Computed values

1. Ba6W2ON6 (space group R-3): DFT (r2SCAN) unit cell volume (hexagonal axes, 45 atoms) 1009 Å³, volume per atom 22.43 Å³
2. AlGa4N2As3 (space group R3m): CHGNet 0.3.0 (machine-learned potential) (remark: doubtful: it relaxed to a cell whose proportions differ from the given one's by over 8%) unit cell volume (hexagonal axes) 538.3 Å³, number of formula units Z 3
3. Co3CrO8H4 (space group Pm): r²SCAN+rVV10 unit cell volume 112.0 Å³, number of formula units Z 1
4. VRb3O4 (space group I-42m): DFT (r2SCAN) unit cell volume (16 atoms) 336.2 Å³, volume per atom 21.01 Å³
5. Sn3Si2C3 (space group Fmm2): r²SCAN+SOC unit cell volume 564.2 Å³, number of formula units Z 4, volume per atom 17.63 Å³
6. Cd6S5Se (space group R3m): PET-MAD-S 1.6 (machine-learned potential) unit cell volume (hexagonal axes) 932.7 Å³, number of formula units Z 3
7. HfVC (space group Pnma): DFT-PBEsol unit cell volume 162.2 Å³, number of formula units Z 4
8. TiW3 (space group Fm-3m): mBEEF unit cell volume (Z = 4) 245.5 Å³
9. Nb3Hg4Sr2O10 (space group Cmmm): r²SCAN+rVV10 unit cell volume (Z = 2) 616.4 Å³, volume per atom 16.22 Å³
10. HgBi2CaO4 (space group P4/mmm): r²SCAN+rVV10 unit cell volume 144.7 Å³, number of atoms in the cell 8
11. Ga3Sr3N5 (space group P-1): r²SCAN+rVV10 unit cell volume (22 atoms) 333.5 Å³
12. Ni2ZrSi2 (space group I4/mmm): hybrid DFT (HSE06) unit cell volume 135.0 Å³, number of atoms in the cell 10
13. SnSTe (space group F-43m): DFT (r2SCAN) unit cell volume (Z = 16) 1408 Å³, volume per atom 29.34 Å³
14. Hf4Ta2ReC3N2 (space group P63/mmc): DFT (r2SCAN) unit cell volume 305.0 Å³, number of atoms in the cell 24, volume per atom 12.71 Å³
15. Zr2Gd2O7 pyrochlore: hybrid DFT (HSE06) unit cell volume 1177 Å³, number of formula units Z 8
16. NiTa3 (space group Pm-3n): SevenNet-0 (machine-learned potential) unit cell volume (8 atoms) 132.3 Å³
17. Cu7Ni2 (space group P-31m): DFT (r2SCAN) unit cell volume 100.4 Å³, number of atoms in the cell 9, volume per atom 11.15 Å³
18. HgSO4 (space group Pmn2_1): DFT (r2SCAN) unit cell volume 154.2 Å³, number of atoms in the cell 12
19. NbWS3Se (space group P3m1): PBE+D3(BJ) unit cell volume (6 atoms) 111.7 Å³, volume per atom 18.61 Å³
20. AlHf3O (space group Cmcm): r²SCAN+rVV10 unit cell volume (20 atoms) 326.8 Å³
21. CdLi6Cl8 (space group Fm-3m): MACE-MPA-0 (machine-learned potential) unit cell volume 1145 Å³, number of atoms in the cell 60
22. YGdS3 (space group Pnma): DFT (r2SCAN) unit cell volume 438.8 Å³, number of formula units Z 4, volume per atom 21.94 Å³
23. WSc2 (space group I4/mmm): hybrid DFT (HSE06) unit cell volume 127.5 Å³, number of atoms in the cell 6, volume per atom 21.25 Å³
24. Np2AsTe (space group R-3m): DFT-PBE unit cell volume (hexagonal axes) 329.6 Å³, number of formula units Z 3
25. AuPd8 (space group I4/mmm): DFT (r2SCAN) unit cell volume (Z = 2) 274.3 Å³
26. ZnMgO2 (space group R-3m): DFT-PBEsol unit cell volume (hexagonal axes) 228.8 Å³, number of formula units Z 6
27. Al (space group Fm-3m): DFT-PBEsol unit cell volume 64.73 Å³, number of atoms in the cell 4
28. Co2CeMgP2 (space group P-3m1): SevenNet-l3i5 (machine-learned potential) unit cell volume (Z = 1) 89.39 Å³
29. PdCdAs4O12 (space group P-31m): DFT (r2SCAN) unit cell volume 194.9 Å³, number of formula units Z 1
30. VCrAlO4 (space group Imma): r²SCAN+U unit cell volume 278.6 Å³, number of formula units Z 4, volume per atom 9.950 Å³
31. LiN3 (space group C2/m): PBEsol, at 300 K with vibrations, on the crystal relaxed again in that unit cell volume (Z = 2) 90.16 Å³
32. Bi4SnCd3Cu4 (space group P-43m): DFT (r2SCAN) unit cell volume (12 atoms) 276.3 Å³